Calculations on spinel Sn3N4 (Fd-3m) with HSEsol yield a G_iso of 115 GPa, an E_iso of 291 GPa, an isotropic Poisson's ratio of 0.267, an elastic constant C11 of 311 GPa, an elastic constant C12 of 157 GPa and an elastic constant C13 of 157 GPa. In the lab, Sn3N4 (Fd-3m) shows a shear modulus of 64 GPa (γ, spinel, nanoindentation).
Calculations on strontium gallate (P2₁/c) with r2SCAN meta-GGA yield a strongest infrared line wavenumber of 508 cm-1, an intensity of the strongest infrared line of 440 km/mol, a sum of IR intensities of 3765 km/mol and a largest ωLO among the polar modes of 783 cm-1.
With r2SCAN with HSE06 band edges, we obtain for the point defect V_{S} in CuAlTeS (Cc) (in the growth that favours it most) a formation energy for EF in the middle of the band gap of 1.94 eV.
With HSE06 hybrid DFT, we obtain for Re₂CoGaGe₄ (P-4n2) a calculated minimum direct energy gap of 0.41 eV.
Calculations on YAuO₃ (P2₁/m) with r2SCAN meta-GGA yield an O rms displacement from equilibrium along a, ⟨u_a²⟩^(1/2), at 298 K of 0.088 Å, a root mean square displacement (RMSD) of O along the crystallographic b axis at 298 K of 0.070 Å and an rms vibrational amplitude of oxygen in the c direction at 298 K of 0.077 Å.
With BEEF-vdW, we obtain for Sc₄Sb₃Se (Pm-3m) a calculated E_gap of 0.00 eV.
With r2SCAN+rVV10 with HSE06 band edges, we obtain for the point defect V_{Cd} in Mg₂Cd₂Te₃Se (C2) (remark: further charges may be stable) an ε(-/2-) − Ev of 1.27 eV and an Ec − ε(-/2-) of 1.06 eV.
Calculations on La₄Ge₂Te (I-42d) with r2SCAN meta-GGA (remark: metallic, and in good metals electrons carry most of the heat) yield a Pugh's ratio B/G of 1.75, a longitudinal sound velocity vL of 3.60 km/s, a transverse wave speed cT of 2.05 km/s, a Debye-averaged speed of sound of 2.28 km/s, a TD of 217 K and a minimum lattice thermal conductivity κ_min of 0.44 W/mK.
With r2SCAN meta-GGA, we obtain for tungsten triboride(10-11) surface (P-3m1) a γ_surf of 3.29 J m-2.
With r2SCAN meta-GGA, we obtain for YNb₂N₄ (Cmcm) a volume-normalized absorption cross section of a small nanosphere in water (400–700 nm) of 8.4 μm²/μm³ and a volume-normalized absorption cross section of a small nanosphere in water (700–1350 nm) of 6.3 μm²/μm³.
Calculations on BeSnSb2 (I-42d) with r2SCAN+rVV10 yield an average Bader volume of Be of 3.6 Å^3, an average Bader volume of Sn of 29.3 Å^3 and an average Bader volume of Sb of 39.2 Å^3.
With r2SCAN meta-GGA, we obtain for Li₃Ag₂Cl₆ (C2/m) a heat of formation of -1.35 eV per atom.